Calculated properties

Formula	Symmetry	Method	Remark	Result
NiVS4	#187	PBE+D3(BJ)	-	magnetic moment 0.40 μB/formula unit
Ti5Mo4Co	P4/mmm	r²SCAN+rVV10	-	net magnetic moment 0.21 μB/formula unit
NaMo2(P2O7)2	#1	r²SCAN+U	the magnetic order is undecided	total spin moment 5.00 μB per formula unit
Ca6Ga7Nb3O24	#167	DFT-r2SCAN	-	total spin moment 0.00 μB/formula unit
LiNi2Ru2CuSi2	#115	DFT-r2SCAN	-	total magnetic moment 0.00 μB per formula unit
Cu2Ti3O8	#12	TASK	other calculations of this phase find no net moment	net magnetic moment 2.00 μB/formula unit
V6GaAs	Pm-3	r²SCAN+rVV10	the magnetic order is undecided	magnetic moment per formula unit 1.09 μB
Cd3BeTe4	#215	DFT-HSE06	-	magnetic moment per formula unit 0.00 μB